Computed values

When Cr8Co (I4/mmm, tetragonal) (+4.5% biaxial strain in the (001) plane) is calculated with r²SCAN (remark: doubtful), the average volume per atom is 12.1 Å³ per atom.